First-principles data

Calculations on a Cd vacancy in wurtz-stannite CdCu2SiSe4 with r2SCAN with HSE06 band edges (remark: further charges may be stable) yield a no. of unpaired electrons for defect charge -1 of 1 and a no. of unpaired electrons for defect charge -2 of 0.00. Calculations on Ti2HfC (Cmmm, orthorhombic) with r²SCAN yield a lattice parameter a of 4.616 angstrom, a cell parameter along the b axis of 8.762 angstrom, a unit-cell edge length c of 3.088 angstrom, a mass density of 7.611 g/cm³ and a ⟨dNN⟩ of 2.147 angstrom. With DD-RSH-CAM, we obtain for S vacancy in Sb8Se3S9 (P-1) (site 2i at 0.48 0.81 0.21) (remark: further charges may be stable) a transition level (2+/0) above Ev of 1.04 eV and a transition level (2+/0) below Ec of 0.62 eV. Calculations on AgO (argentic oxide) (P4_2/mmc, tetragonal) with LDA yield an average DOS within approximately ±0.2 eV of the Fermi level of 0.433 states/eV per atom and an average electron speed at the Fermi level of 3.671 10⁵ m/s. With r²SCAN, we obtain for Ba3Pt7Au2 (R-3m) a mean net atomic charge of Ba from Bader analysis of 1.31 e, a mean net atomic charge of Pt from Bader analysis of -0.49 e and a mean net atomic charge of Au from Bader analysis of -0.23 e. Calculations on amorphous Fe64B28W8 with r²SCAN (remark: a learned potential made the glass) yield a ρ of 8.59 g/cm³. Calculations on the complex formed by a Li-on-Zn substitution and a Li-on-Zn substitution in InGaZnO4 (indium gallium zinc oxide) (P2/m, monoclinic) (an ordered alloy) with HSE (remark: the host may rearrange around Li_Zn–Li_Zn(0)) yield a binding energy of the complex (isolated defects minus complex) for neutral pair from neutral constituents of 0.32 eV. Calculations on CsCl-type InY with r²SCAN yield an energy below which phonons contribute half of the electrical resistivity at 77 K of 7.3 meV. Calculations on hole transport in W2CuYBa4O12 (P4/mmm, tetragonal) with r2SCAN+SOC (remark: The undoped crystal's own electrons and holes change the coefficient by 10 μV/K or more up to 10²⁰ per cm³ at 300 K, up to 10²¹ at 600 K and up to 10²¹ at 900 K, and the second set's often at heavier doping and lower temperature too. Those values, of which some even have their sign reversed, hang on the gap, and on giving electrons and holes the same relaxation time. r2SCAN usually makes a gap too narrow. HSE06 gives these bands a gap of 1.37 eV) yield a thermopower S with 1e+18 carriers/cm³ at 900 K of -55 uV/K, a thermopower S with 1e+19 carriers/cm³ at 900 K of -52 uV/K, a thermopower S with 1e+20 carriers/cm³ at 900 K of -22 uV/K and a thermopower S with 1e+21 carriers/cm³ at 900 K of 128 uV/K. With r2SCAN+SOC, we obtain for the (11-20) surface of Hf4GaAsN2 (P-6m2) (4.9 Å film) (remark: doubtful: it includes the strain energy of another functional's geometry) a surface energy σ of 1.78 J m-2. With HSE, we obtain for a Si vacancy in HgCuAgSiS4 (I-4, tetragonal) a transition level (2−/4−) above Ev of 1.23 eV and a transition level (2−/4−) below Ec of 0.23 eV. Calculations on La4NiSn2 (P21/m) with r²SCAN yield an E_form of -0.64 eV/atom. Calculations on HfRhPdZn (I-4m2) (on the lattice of HfRhNiZn) with LDA yield an average DOS within approximately ±0.2 eV of the Fermi level of 0.285 states/eV per atom and an average electron speed at the Fermi level of 6.845 10⁵ m/s. Calculations on Pd3Se4 (C2/m, monoclinic) with GGA-PBEsol yield a theoretical bandgap of 0.00 eV. Calculations on Pu2I5 (C2/c) with r2SCAN+U yield a spontaneous magnetization of 0.47 T and a spin polarization at the Fermi level of 100 %. Calculations on Al2Ca3As4 (C2/c, monoclinic) with PET-MAD-S 1.6 (machine-learned potential) yield a lowest zone-center optical phonon frequency (negative if imaginary) of 75.82 1/cm.